Calculations on BaScSe2F (P4/mmm, #123) with r²SCAN with spin–orbit coupling yield a undoped conductivity over relaxation time (a, 600 K) of 2.1e-05 ×10¹⁸ per Ω m s, a undoped conductivity over relaxation time (a, 900 K) of 0.0026 ×10¹⁸ per Ω m s, a undoped conductivity over relaxation time (c, 600 K) of 2.6e-06 ×10¹⁸ per Ω m s and a undoped conductivity over relaxation time (c, 900 K) of 0.00032 ×10¹⁸ per Ω m s.
Calculations on LuIrSi (Pnma, #62) with r²SCAN with spin–orbit coupling (remark: The undoped crystal's own electrons and holes change the coefficient by 10 μV/K or more up to 10²¹ per cm³ at 300 K, up to 10²¹ at 600 K and up to 10²¹ at 900 K, and the second set's often at heavier doping and lower temperature too. Those values, of which some even have their sign reversed, hang on the overlap, and on giving electrons and holes the same relaxation time. HSE06 gives these bands no gap) yield a undoped conductivity over relaxation time (c, 300 K) of 110 ×10¹⁸ per Ω m s, a undoped conductivity over relaxation time (c, 600 K) of 110 ×10¹⁸ per Ω m s and a undoped conductivity over relaxation time (c, 900 K) of 110 ×10¹⁸ per Ω m s.